First-principles data

According to DFT-r2SCAN, SrRuIrB2 (I-4m2) has an unscreened intraband plasma energy of 3.71 eV, a lowest bare plasma energy over all polarisations of 2.01 eV, a lowest plasmon frequency of 14.09 eV, a threshold photon energy ħω_ib for interband absorption of 0.68 eV, a solar-weighted absorptance of an optically thick sample of 64 % and a daylight transmission at 10 nm thickness of 42 %.

According to DFT-r2SCAN, U2Re3Si5 (P4/mnc) has a Si 3p orbital occupancy per atom of 2.6 and a silicon 3p band centre (filled states only, Fermi level at zero) of -4.13 eV.

According to r2SCAN+rVV10, Fm-3m Cu(111) on Fmmm Cs2P3(111) (remark: this method failed a lab check: work of separation) has a W_sep of 0.737 J/m2.

At the DFT-HSE06 level, K3LuP2 (Ibam) shows a computed bandgap energy of 1.78 eV.

At the DFT-r2SCAN level, Ag2Zn2TeO6 (C2/m) (at 300 K) shows a lattice thermal conductivity κL of 5.5 W m-1 K-1, a kL (no isotope scattering) of 5.6 W m-1 K-1, a κL at 100 nm grain size of 3.6 W m-1 K-1, a thermal diffusivity of the lattice of 2.3 mm²/s, a volumetric heat capacity at constant volume of 2.37 MJ/(m³ K) and a heat-capacity-weighted anharmonic phonon linewidth as a percentage of frequency of 4.2.

At the DFT-r2SCAN level, CsHgAlF6 (Imma) shows an E_above_hull of 0.0 meV/atom, a cohesive energy Ec of 4.10 eV/atom, a ρ of 5.47 g/cm³ and an E_form (SOC) of -2.980 eV/atom.

According to DFT-HSE06, CaPbCl4 (C2/m) has a computed bandgap energy of 4.63 eV.

According to r2SCAN+U, BaLa3Ti4O12 (P1) has a stiffness matrix element C45 of 0.7 GPa, a stiffness matrix element C46 of 1.3 GPa and a stiffness matrix element C56 of 3.9 GPa.

At the DFT-r2SCAN level, Ni4Ga3Si (R3) shows a compression modulus of 174 GPa.

According to PET-OMat-S (machine-learned potential), Sr2Ni3 (P-3m1) has a lowest optical phonon frequency at Γ (imaginary shown as negative) of 56.73 cm-1.

According to r2SCAN+rVV10, rosiaite-type PbSb2O6(10-11) covered by trigonal MgI2(0001) has a W_sep of 0.249 J/m2, a shortest distance across the interface of 3.32 angstrom and an interface dipole potential step ΔV of -0.389 eV.

At the DFT-r2SCAN level, Sc2Mg2PdPt2Zn (P-4m2) shows a Zn 3d orbital occupancy per atom of 10 and a zinc 3d band centre (filled states only, Fermi level at zero) of -7.59 eV.

At the r2SCAN+rVV10 level, rhombohedral RbDyO2(10-14) covered by rock-salt KH(110) shows a W_sep of 0.417 J/m2, a shortest distance across the interface of 2.33 angstrom and an interface dipole potential step ΔV of -0.562 eV.

According to r2SCAN+U, AgCuGaF6 (C2/c) has a V/N of 13.5 A^3/atom.

At the r2SCAN+rVV10 level, orthorhombic PtF4(010) covered by tetragonal CoSn2(110) (remark: this method failed a lab check: work of separation) shows a W_sep of 3.06 J/m2.

At the OFR2 level, SrIr2B2 (Fddd) (+4.5% biaxial strain in the (001) plane) shows a computed bandgap energy of 0.00 eV.

According to vdW-DF-cx, CuHf2Bi3 (P-4m2) has a density of states within about 0.2 eV of the Fermi energy of 0.587 states/eV per atom, a GH of 36.68 GPa, a VRH Young's modulus of 97.05 GPa, an elastic stiffness constant C11 of 119.7 GPa, an elastic stiffness constant C12 of 92.00 GPa and an elastic stiffness constant C13 of 61.79 GPa.

According to PBE0, LuBO3 (lutetium borate) (P63/m) (remark: without LO-TO splitting) has a highest optical phonon frequency at Γ of 1399 cm-1.

At the r2SCAN+rVV10 level, Sr2BiSnS5 (Cmc21) shows a formation energy from the elements of -1.32 eV/atom.

According to r2SCAN+rVV10, hexagonal Ta3AlC2(0001) covered by trigonal PtSe2(0001) has a W_sep of 2.39 J/m2, a shortest distance across the interface of 2.53 angstrom and a work function difference (PtSe2 minus Ta3AlC2) of -0.0889 eV.

At the BEEF-vdW level, SrAsH (P21/m) shows a computed largest energy gap near the Fermi level of 0.699 eV and a computed energy gap between occupied and unoccupied states of 0.699 eV.

According to DFT-PBEsol, Ga2Ge2S5 (Pna21) (temperature: 300) has a largest eigenvalue of the κl tensor at room temperature (Peierls–Boltzmann equation, DFT-PBEsol) of 2.24 W m-1 K-1, a κl,avg (300 K, isotopically pure, BTE, PBEsol) of 1.89 W m-1 K-1, a relative contribution of four-phonon processes to the scattering of heat-carrying modes at room temperature, from the Boltzmann transport equation with the PBEsol functional of 7.3 %, a phonon mean free path at 50% cumulative lattice thermal conductivity at room temperature (BTE, PBEsol) of 49.3 nm, a lattice thermal conductivity along the a axis at room temperature from the Boltzmann transport equation with the PBEsol functional of 2.24 W m-1 K-1 and a BTE-calculated LTC parallel to the b axis at room temperature using the PBEsol functional of 1.96 W m-1 K-1.

According to DFT-r2SCAN, PrPmO2(O2) (Cm) has a shortest O–O bond length of 1.49 angstrom, a shortest Pm–O distance of 2.34 angstrom and a shortest Pr–O distance of 2.36 angstrom.

According to DFT-r2SCAN, Ag2Te (silver telluride) (P212121) has a shortest Ag–Te distance of 2.84 angstrom.